Simulation summary

Formula & Space group & Method & Result \\
\hline
ZrVSe$_4$ & C2/m & r2SCAN+rVV10 & abs(C$_Q$) for V 3.28 MHz; highest NQR transition frequency for V 0.681 MHz \\
V$_3$Cr$_3$As$_2$ & R32 & r²SCAN & abs(C$_Q$) for Cr 4.80 MHz; highest NQR transition frequency for Cr 2.41 MHz; EFG tensor eigenvalue V$_{zz}$ for As 0.20 ×10²¹ V/m²; EFG asymmetry parameter η at the As site 0.00; abs(C$_Q$) for As 1.51 MHz; highest NQR transition frequency for As 0.754 MHz \\
Ni$_7$GaAs$_2$ & I4/mmm & r²SCAN & abs(C$_Q$) for As 4.55 MHz; highest NQR transition frequency for As 2.27 MHz \\
K$_2$Mg[B$_6$O$_7$(OH)$_6$]$_2$·4H$_2$O & P$\bar{1}$ & r²SCAN & abs(C$_Q$) for Mg 3.48 MHz; highest NQR transition frequency for Mg 1.03 MHz \\
NaCuHfS3 & Cmcm & r²SCAN & abs(C$_Q$) for Cu 3.41 MHz; highest NQR transition frequency for Cu 1.72 MHz; EFG tensor eigenvalue V$_{zz}$ for Hf 10.5 ×10²¹ V/m²; EFG asymmetry parameter η at the Hf site 0.05; abs(C$_Q$) for Hf 857 MHz; highest NQR transition frequency for Hf 184 MHz \\
KNaHgI$_4$ & P2$_1$/m & r2SCAN+rVV10 & abs(C$_Q$) for Na 1.31 MHz; highest NQR transition frequency for Na 0.666 MHz \\
LiCaSi$_2$ & Pnma & r²SCAN & abs(C$_Q$) for Ca 1.76 MHz; highest NQR transition frequency for Ca 0.340 MHz \\
BaCa2Pt9 & R-3m & r²SCAN & abs(C$_Q$) for Ca 0.388 MHz; highest NQR transition frequency for Ca 0.083 MHz \\
Zr$_5$GaBi$_3$ & P6$_3$/mcm & r²SCAN & abs(C$_Q$) for Bi 158 MHz; highest NQR transition frequency for Bi 25.6 MHz \\
Ta$_2$AlB & P6$_3$/mmc & r²SCAN & abs(C$_Q$) for Al 14.8 MHz; highest NQR transition frequency for Al 4.44 MHz; EFG tensor eigenvalue V$_{zz}$ for B 0.12 ×10²¹ V/m²; EFG asymmetry parameter η at the B site 0.00; abs(C$_Q$) for B 0.115 MHz; highest NQR transition frequency for B 0.057 MHz \\
Sr$_2$ZnSbO$_6$ & I4/m & r²SCAN & abs(C$_Q$) for Zn 0.927 MHz; highest NQR transition frequency for Zn 0.278 MHz; EFG tensor eigenvalue V$_{zz}$ for Sb 0.41 ×10²¹ V/m²; EFG asymmetry parameter η at the Sb site 0.00; abs(C$_Q$) for Sb 5.45 MHz; highest NQR transition frequency for Sb 1.63 MHz \\
SrCr$_3$(BO$_3$)$_4$ & R32 & r2SCAN+U & abs(C$_Q$) for Cr 13.9 MHz; highest NQR transition frequency for Cr 7.08 MHz \\
C12H8Br2N4Ni & Pnnm & r2SCAN+rVV10 & abs(C$_Q$) for Br 146 MHz; highest NQR transition frequency for Br 73.3 MHz \\
Hf$_2$Fe$_5$AlB$_2$ & P4/mbm & r²SCAN & abs(C$_Q$) for Al 1.68 MHz; highest NQR transition frequency for Al 0.504 MHz; EFG tensor eigenvalue V$_{zz}$ for B -0.23 ×10²¹ V/m²; EFG asymmetry parameter η at the B site 0.54; abs(C$_Q$) for B 0.225 MHz; highest NQR transition frequency for B 0.118 MHz \\
Tl$_5$S$_2$I & I4/mcm & r2SCAN+rVV10 & abs(C$_Q$) for I 128 MHz; highest NQR transition frequency for I 38.5 MHz \\
CoCr$_2$Se$_4$ & C2/m & r²SCAN & abs(C$_Q$) for Cr 1.65 MHz; highest NQR transition frequency for Cr 0.830 MHz \\